hexagonal HfB$_{2}$ (11$\bar{2}$0) grown on orthorhombic Bi$_{2}$GeO$_{5}$ (100); r²SCAN+rVV10; d$_{min}$ (film–substrate): 1.45 angstrom; interface dipole (ID): -0.408 eV
hexagonal La (0001) grown on cubic BP (110), fit 3; r²SCAN+rVV10; d$_{min}$ (film–substrate): 2.49 angstrom; interface dipole (ID): -2.03 eV
brownmillerite Ba$_{2}$In$_{2}$O$_{5}$ (100) grown on tetragonal GeO$_{2}$ (110); r²SCAN+rVV10; d$_{min}$ (film–substrate): 1.79 angstrom
P63/mmc Nb4AlC3(0001) on R-3m Bi2Te3(0001); r²SCAN+rVV10; d$_{min}$ (film–substrate): 2.78 angstrom
monoclinic Ni$_{3}$Sn$_{4}$ (001) grown on cubic Mg$_{3}$NF$_{3}$ (100); r²SCAN+rVV10; d$_{min}$ (film–substrate): 2.32 angstrom; interface dipole (ID): 1.36 eV
rhombohedral SrSn$_{2}$As$_{2}$ (0001) grown on ferroelectric orthorhombic HfO$_{2}$ (100); r²SCAN+rVV10; d$_{min}$ (film–substrate): 2.97 angstrom; interface dipole (ID): -0.63 eV
C15 YNi$_{2}$ (100) grown on cubic LiCl (100); r²SCAN+rVV10; d$_{min}$ (film–substrate): 2.76 angstrom; interface dipole (ID): 0.819 eV
cubic ZrRu (110) grown on zircon-type HfSiO$_{4}$ (101); r²SCAN+rVV10; d$_{min}$ (film–substrate): 2.23 angstrom; interface dipole (ID): 2.06 eV
Fddd BaAu2P4(001) on F-43m ZnS(110); r²SCAN+rVV10; d$_{min}$ (film–substrate): 2.21 angstrom
tetragonal NbAs (001) grown on tetragonal YSi$_{2}$ (001); r²SCAN+rVV10; d$_{min}$ (film–substrate): 2.47 angstrom
orthorhombic ZrSi (111) grown on trigonal Te (10$\bar{1}$0); r²SCAN+rVV10; d$_{min}$ (film–substrate): 2.49 angstrom; interface dipole (ID): -0.59 eV
hexagonal Ti$_{5}$Si$_{3}$ (10$\bar{1}$0) grown on cubic BaZrO$_{3}$ (110); r²SCAN+rVV10; d$_{min}$ (film–substrate): 1.97 angstrom; interface dipole (ID): 1.26 eV
bcc Na (110) grown on monoclinic Ta$_{2}$O$_{5}$ (111); r²SCAN+rVV10; d$_{min}$ (film–substrate): 2.23 angstrom; interface dipole (ID): -1.02 eV
fcc Al (111) grown on α-B$_{6}$O (0001), fit 2; r²SCAN+rVV10; d$_{min}$ (film–substrate): 2.43 angstrom; interface dipole (ID): -0.551 eV
C15 YNi$_{2}$ (100) grown on tetragonal TlInSe$_{2}$ (110); r²SCAN+rVV10; d$_{min}$ (film–substrate): 2.32 angstrom; interface dipole (ID): -0.88 eV
fcc Al (100) grown on orthorhombic PbCl$_{2}$ (100); r²SCAN+rVV10; d$_{min}$ (film–substrate): 2.22 angstrom; interface dipole (ID): -0.990 eV